Calculated properties

r2SCAN gives K3Bi(PO4)2 (space group P2_1/m, monoclinic) a mean atomic volume of 14.4 Å^3/atom.
PET-MAD-S 1.6 (machine-learned potential) gives Ga4GeSb2Se (space group I-42m) a min. optical phonon freq. at Γ (imag. as negative) of 61.68 cm⁻¹.
r²SCAN+rVV10 gives hexagonal WN(10-10) on a monoclinic Ag2SiS3(001) substrate a minimum distance across the interface d_min of 2.46 Å and a dipole potential step across the interface of -0.255 eV.
r2SCAN predicts that Ti2BiSb3 (space group Fmm2, orthorhombic) has a nearest-neighbour Ti–Ti distance of 2.92 Å, a nearest-neighbour Sb–Sb distance of 2.93 Å and a minimum Bi–Sb interatomic distance of 2.94 Å.
r2SCAN gives Heusler Co2MnSb (space group Fm-3m) a cobalt site moment of 1.29 μB and a manganese site moment of 3.60 μB.
r2SCAN gives La2ZnAl (space group P4/mmm, tetragonal) a ħω_p (intraband, unscreened) of 3.59 eV, a minimum principal-axis bare plasma energy ħω_p,min of 3.45 eV, a lowest plasmon frequency of 11.97 eV, a plasmonic quality factor −ε_1/ε_2 at 633 nm of 0.11, an opaque-surface solar absorptance α_sol of 39 % and a luminous transmittance of a 10 nm thick film of 18 %.
HSE06 gives Tl2MnI2Br4 (space group C2/m, monoclinic) a calculated lowest direct bandgap of 0.84 eV.
HSE06 gives SrIn2S4 (space group Fddd) a calculated lowest direct bandgap of 3.25 eV and a calculated band gap with SOC of 3.21 eV.
r2SCAN predicts that the (10-11) surface of Ag3AuS2 (space group R32) (ending in Ag over S) has a vertical relaxation of surface silver (negative towards the centre of the slab) of -1.02 Å.
r2SCAN gives Ag5VS4F2 (space group Amm2) an EFG V_zz (V) of -2.50 ×10²¹ V/m², a (V_xx − V_yy)/V_zz at the V site of 0.36, an absolute value of eQV_zz/h at the vanadium nucleus of 3.14 MHz, a maximum vanadium nuclear quadrupole resonance (NQR) frequency of 0.663 MHz, an EFG V_zz (F) of 0.78 ×10²¹ V/m² and a (V_xx − V_yy)/V_zz at the F site of 0.82.
HSE06 gives hole-type charge carriers in PrAuSn (space group P6_3mc, hexagonal) a peak thermoelectric power factor per relaxation time at room temperature of 0.82 ×10¹⁰ W/(m K² s), a peak thermoelectric power factor per relaxation time at 600 K of 2.0 ×10¹⁰ W/(m K² s) and a peak thermoelectric power factor per relaxation time at 900 K of 7.8 ×10¹⁰ W/(m K² s).
r2SCAN gives AgSbSO2F6 (space group P2_1/c, monoclinic) a Fröhlich polaron constant α of conduction electrons of 27.4 and an effective LO phonon energy ħω_LO of 27 meV.
r2SCAN predicts that SrIr12B6 (space group R-3m, rhombohedral) has a plasma frequency ω_p of 2.86 eV, an rms electron group velocity at E_F of 2.48 ×10⁵ m/s, a ρ·λ of 16.5 ×10⁻¹⁶ Ω m², a minimum plasma frequency of 2.73 eV, a largest principal value of ω_p of 3.11 eV and a best-axis ρλ of 16.4 ×10⁻¹⁶ Ω m².
r2SCAN predicts that ScCuIn (space group P6_3/mmc, hexagonal) has a B_0 of 88 GPa.
r2SCAN predicts that Rh3Zn8 (space group C2/m) has a plasma frequency ω_p of 4.94 eV, an rms electron group velocity at E_F of 5.89 ×10⁵ m/s, a ρ·λ of 12.4 ×10⁻¹⁶ Ω m², a minimum plasma frequency of 3.84 eV, a largest principal value of ω_p of 5.42 eV and a best-axis ρλ of 10.3 ×10⁻¹⁶ Ω m².
PBEsol+DMFT predicts that CoPdAu2Sn4 (space group C2/m, monoclinic) (ε_biax = -2.4% in the (100) plane, all other strains zero) has a maximum long-time d-shell magnetic moment in the paramagnetic phase of 0.242 μB, a largest equal-time local magnetic moment of any d shell of 1.358 μB and a quasiparticle mass enhancement of 1.198.